DFT results

compound & space group & theory & result \\
\hline
BaInSrZn6 & P3m1 & GGA-PBEsol & unit-cell volume (9 atoms) 191.5 Å³ \\
alpha-NaO3V & C2/c & HSEsol & unit-cell volume 550.4 Å³; number of formula units Z 8 \\